{"compound": "FeNiAl5", "space_group": "Amm2", "method": "r²SCAN", "ΔE_hull [meV/atom]": 44, "cohesive energy (E_coh) [eV atom⁻¹]": 4.22, "N(E_F) [per eV per atom]": 0.19, "band-structure Sommerfeld coefficient γ_band [mJ/(mol K²)]": 3.15, "mass density [g/cm3]": 4.31}
{"compound": "Sc4BiSb2As", "space_group": "P2/m, #10", "method": "r²SCAN", "ΔE_hull [meV/atom]": 39, "cohesive energy (E_coh) [eV atom⁻¹]": 4.43, "N(E_F) [per eV per atom]": 0.14, "band-structure Sommerfeld coefficient γ_band [mJ/(mol K²)]": 2.72, "mass density [g/cm3]": 5.97, "formation energy E_f calculated with spin–orbit coupling (SOC) [eV atom⁻¹]": -1.129}
{"compound": "intermetallic Y2RuZn", "space_group": "Fm-3m, #225", "method": "r²SCAN", "ΔE_hull [meV/atom]": 29, "cohesive energy (E_coh) [eV atom⁻¹]": 4.37, "N(E_F) [per eV per atom]": 0.60, "band-structure Sommerfeld coefficient γ_band [mJ/(mol K²)]": 5.64, "mass density [g/cm3]": 6.86}
{"compound": "CaScAg2", "space_group": "P4/mmm", "method": "r²SCAN", "ΔE_hull [meV/atom]": 21, "cohesive energy (E_coh) [eV atom⁻¹]": 3.23, "N(E_F) [per eV per atom]": 0.76, "band-structure Sommerfeld coefficient γ_band [mJ/(mol K²)]": 7.16, "mass density [g/cm3]": 5.59}
{"compound": "Pd3Cu2Al", "space_group": "Cmmm", "method": "r²SCAN", "ΔE_hull [meV/atom]": 8, "cohesive energy (E_coh) [eV atom⁻¹]": 4.44, "N(E_F) [per eV per atom]": 0.28, "band-structure Sommerfeld coefficient γ_band [mJ/(mol K²)]": 3.90, "mass density [g/cm3]": 9.76}
{"compound": "yttrium platinum selenide Y6PtSe5", "space_group": "C2/m, #12", "method": "r²SCAN", "ΔE_hull [meV/atom]": 0.0, "cohesive energy (E_coh) [eV atom⁻¹]": 5.54, "N(E_F) [per eV per atom]": 0.26, "band-structure Sommerfeld coefficient γ_band [mJ/(mol K²)]": 7.3, "mass density [g/cm3]": 6.34, "formation energy E_f calculated with spin–orbit coupling (SOC) [eV atom⁻¹]": -1.954}
{"compound": "intermetallic V2RuRh", "space_group": "C2/m, #12", "method": "r²SCAN", "ΔE_hull [meV/atom]": 5, "cohesive energy (E_coh) [eV atom⁻¹]": 5.65, "N(E_F) [per eV per atom]": 0.44, "band-structure Sommerfeld coefficient γ_band [mJ/(mol K²)]": 4.20, "mass density [g/cm3]": 9.43}
{"compound": "intermetallic Sr2InSn3", "space_group": "Cm, #8", "method": "r²SCAN", "ΔE_hull [meV/atom]": 79, "cohesive energy (E_coh) [eV atom⁻¹]": 3.17, "N(E_F) [per eV per atom]": 0.44, "band-structure Sommerfeld coefficient γ_band [mJ/(mol K²)]": 6.30, "mass density [g/cm3]": 5.77, "formation energy E_f calculated with spin–orbit coupling (SOC) [eV atom⁻¹]": -0.540}
{"compound": "intermetallic Hf3Ga5", "space_group": "Cmcm, #63", "method": "r²SCAN", "ΔE_hull [meV/atom]": 16, "cohesive energy (E_coh) [eV atom⁻¹]": 4.68, "N(E_F) [per eV per atom]": 0.34, "band-structure Sommerfeld coefficient γ_band [mJ/(mol K²)]": 6.32, "mass density [g/cm3]": 10.67, "formation energy E_f calculated with spin–orbit coupling (SOC) [eV atom⁻¹]": -0.522}
{"compound": "intermetallic Ca4CuGa3", "space_group": "Pmm2, #25", "method": "r²SCAN", "ΔE_hull [meV/atom]": 28, "cohesive energy (E_coh) [eV atom⁻¹]": 3.01, "N(E_F) [per eV per atom]": 0.56, "band-structure Sommerfeld coefficient γ_band [mJ/(mol K²)]": 10.64, "mass density [g/cm3]": 3.51}
{"compound": "praseodymium iron antimonide Pr6Fe13Sb", "space_group": "I4/mcm, #140", "method": "r²SCAN", "ΔE_hull [meV/atom]": 27, "N(E_F) [per eV per atom]": 0.70, "band-structure Sommerfeld coefficient γ_band [mJ/(mol K²)]": 33.0, "mass density [g/cm3]": 7.13, "net magnetic moment excluding 4f moments [μB per formula unit]": 0.00}
{"compound": "intermetallic RbGa7", "space_group": "R-3m, #166", "method": "r²SCAN", "ΔE_hull [meV/atom]": 0.0, "cohesive energy (E_coh) [eV atom⁻¹]": 2.73, "N(E_F) [per eV per atom]": 0.20, "band-structure Sommerfeld coefficient γ_band [mJ/(mol K²)]": 3.76, "mass density [g/cm3]": 5.30}
{"compound": "intermetallic Mg5Pt6Au", "space_group": "Immm, #71", "method": "r²SCAN", "ΔE_hull [meV/atom]": 10, "cohesive energy (E_coh) [eV atom⁻¹]": 4.63, "N(E_F) [per eV per atom]": 0.26, "band-structure Sommerfeld coefficient γ_band [mJ/(mol K²)]": 7.4, "mass density [g/cm3]": 13.21, "formation energy E_f calculated with spin–orbit coupling (SOC) [eV atom⁻¹]": -0.756}
{"compound": "Mg2Co3", "space_group": "C2/m", "method": "r²SCAN", "ΔE_hull [meV/atom]": 40, "cohesive energy (E_coh) [eV atom⁻¹]": 3.48, "N(E_F) [per eV per atom]": 0.66, "band-structure Sommerfeld coefficient γ_band [mJ/(mol K²)]": 7.75, "mass density [g/cm3]": 5.42}
{"compound": "strontium calcium silver germanide SrCaAgGe", "space_group": "F-43m, #216", "method": "r²SCAN", "ΔE_hull [meV/atom]": 102, "cohesive energy (E_coh) [eV atom⁻¹]": 3.12, "N(E_F) [per eV per atom]": 0.54, "band-structure Sommerfeld coefficient γ_band [mJ/(mol K²)]": 5.12, "mass density [g/cm3]": 4.87}
{"compound": "barium lutetium palladium oxide Ba3LuPd2O9", "space_group": "P63/mmc, #194", "method": "r²SCAN", "ΔE_hull [meV/atom]": 0.0, "cohesive energy (E_coh) [eV atom⁻¹]": 5.11, "N(E_F) [per eV per atom]": 0.51, "band-structure Sommerfeld coefficient γ_band [mJ/(mol K²)]": 18.0, "mass density [g/cm3]": 7.24}
{"compound": "MgZn2-type HoTc2", "method": "r²SCAN", "ΔE_hull [meV/atom]": 0.0, "N(E_F) [per eV per atom]": 1.12, "band-structure Sommerfeld coefficient γ_band [mJ/(mol K²)]": 7.92, "mass density [g/cm3]": 11.06}
{"compound": "intermetallic MgNbZn6", "space_group": "P4/mmm, #123", "method": "r²SCAN", "ΔE_hull [meV/atom]": 90, "cohesive energy (E_coh) [eV atom⁻¹]": 2.20, "N(E_F) [per eV per atom]": 0.48, "band-structure Sommerfeld coefficient γ_band [mJ/(mol K²)]": 9.04, "mass density [g/cm3]": 6.94}
{"compound": "scandium palladium germanide Sc4PdGe3", "space_group": "Pmm2, #25", "method": "r²SCAN", "ΔE_hull [meV/atom]": 71, "cohesive energy (E_coh) [eV atom⁻¹]": 4.85, "N(E_F) [per eV per atom]": 0.59, "band-structure Sommerfeld coefficient γ_band [mJ/(mol K²)]": 11.12, "mass density [g/cm3]": 5.45}
{"compound": "europium platinum germanide EuPtGe", "space_group": "P213, #198", "method": "r²SCAN", "ΔE_hull [meV/atom]": 0.0, "cohesive energy (E_coh) [eV atom⁻¹]": 4.93, "N(E_F) [per eV per atom]": 0.46, "band-structure Sommerfeld coefficient γ_band [mJ/(mol K²)]": 3.27, "mass density [g/cm3]": 10, "formation energy E_f calculated with spin–orbit coupling (SOC) [eV atom⁻¹]": -1.005}
{"compound": "intermetallic CaPdAgAu", "space_group": "I-4m2, #119", "method": "r²SCAN", "ΔE_hull [meV/atom]": 74, "cohesive energy (E_coh) [eV atom⁻¹]": 3.61, "N(E_F) [per eV per atom]": 0.25, "band-structure Sommerfeld coefficient γ_band [mJ/(mol K²)]": 2.36, "mass density [g/cm3]": 10.01, "formation energy E_f calculated with spin–orbit coupling (SOC) [eV atom⁻¹]": -0.489}
{"compound": "LaPdZn4", "space_group": "Pmma", "method": "r²SCAN", "ΔE_hull [meV/atom]": 84, "cohesive energy (E_coh) [eV atom⁻¹]": 2.73, "N(E_F) [per eV per atom]": 0.53, "band-structure Sommerfeld coefficient γ_band [mJ/(mol K²)]": 7.50, "mass density [g/cm3]": 7.48}
{"compound": "barium platinum germanide BaPt2Ge2", "space_group": "Cmcm, #63", "method": "r²SCAN", "ΔE_hull [meV/atom]": 20, "cohesive energy (E_coh) [eV atom⁻¹]": 5.06, "N(E_F) [per eV per atom]": 0.27, "band-structure Sommerfeld coefficient γ_band [mJ/(mol K²)]": 3.15, "mass density [g/cm3]": 9.65, "formation energy E_f calculated with spin–orbit coupling (SOC) [eV atom⁻¹]": -0.806}
{"compound": "SrRh4P3", "space_group": "P4/mmm", "method": "r²SCAN", "ΔE_hull [meV/atom]": 21, "cohesive energy (E_coh) [eV atom⁻¹]": 5.20, "N(E_F) [per eV per atom]": 0.31, "band-structure Sommerfeld coefficient γ_band [mJ/(mol K²)]": 5.92, "mass density [g/cm3]": 7.39}